Computed values

ordered In0.5Ga1.5O3 (space group Cm), Cl(O) center, crystallographic site 2a located at 0.31, 0, 0.41
functional: r2SCAN with HSE06 band edges
remark: further charges may be stable; The perfect crystal gains by a distortion that a defect or a carrier set off in another calculation, so it is probably unstable at 0 K, and these numbers are for the undistorted form
transition level above valence band (+1/0): 3.33 eV
transition level below conduction band (+1/0): 0.02 eV

PtSb(10-10)/Bi2Se3O10(110)
functional: r2SCAN+rVV10 with HSE06 band edges
remark: this method failed a lab check: a barrier's change between two metals on one substrate
hole barrier: 3.57 eV

Ca3MgHf2Zr2O12 (space group P42/n)
functional: r2SCAN
density: 5.79 g/cm³
energy above competing phases: 46 meV/atom
cohesive energy: 6.85 eV/atom

Sr2TaP2 (space group Pnma)
functional: r2SCAN
density: 5.29 g/cm³
energy above competing phases: 88 meV/atom
cohesive energy: 4.72 eV/atom
states at Fermi level: 0.13 per eV per atom

Fe3PtAl4 (space group Pmmm)
functional: r2SCAN
states at Fermi level with spin-orbit coupling: 0.25 per eV per atom
cohesive energy with spin-orbit coupling: 4.60 eV/atom

GaAl2N3 (space group P-3m1), at p = 12 GPa
functional: PBEsol
volume: 8.3 Å³/atom

SbSeI (antimony selenide iodide) (space group Pnma), holes
functional: r2SCAN + SOC
remark: The undoped crystal's own electrons and holes change the coefficient by 10 μV/K or more up to 10¹⁸ per cm³ at 900 K, and the second set's often at heavier doping and lower temperature too. Those values hang on the gap, and on giving electrons and holes the same relaxation time. r2SCAN usually makes a gap too narrow. HSE06 gives these bands a gap of 1.81 eV
Seebeck coefficient at 300 K (doping 1e+18 per cm³): 689 μV/K
Seebeck coefficient at 300 K (doping 1e+19 per cm³): 491 μV/K
Seebeck coefficient at 300 K (doping 1e+20 per cm³): 294 μV/K
Seebeck coefficient at 300 K (doping 1e+21 per cm³): 106 μV/K

ordered In0.2Al0.8P0.2Sb0.8 (space group I-4)
functional: HSE06
calculated smallest direct gap: 2.058 eV

Cr3Pt2N2 (space group P-3m1)
functional: r2SCAN
magnetic moment: 0.00 μB/atom

3C-gallium monophosphide, Mg(Ga)-Zn(Ga) associate
functional: HSE06
net spin moment (charge -1): 1 μB
net spin moment (charge -2): 0 μB

Au5Ag (space group Cmmm), uniaxial [010] strain of -1%
functional: EAM (force field)
volume: 16.9 Å³/atom

Sr3OS2 (space group C2/c)
functional: r2SCAN
bulk over shear modulus: 1.56
longitudinal sound speed: 5.04 km/s
transverse sound speed: 2.96 km/s
mean sound speed: 3.28 km/s
Debye temperature: 337 K
minimum lattice thermal conductivity: 0.73 W/(m K)

ordered YPt2Sn0.5Si1.5 (space group P-4m2)
functional: r2SCAN
bulk modulus: 149 GPa

Ba3Ga3N5 (space group C2/c)
functional: PBE0
formation energy: -0.57 eV/atom

CdZn7S5Se3 (space group P3m1)
functional: HSE06
remark: doubtful: it includes the strain energy of another functional's geometry
formation energy: -0.87 eV/atom

Ge(110)/InGaAs2(112) [zincblende (110)], coincidence cell 3
functional: r2SCAN+rVV10
remark: not checked against measurements
valence offset (film less substrate): 0.37 eV
conduction offset (film less substrate): 0.50 eV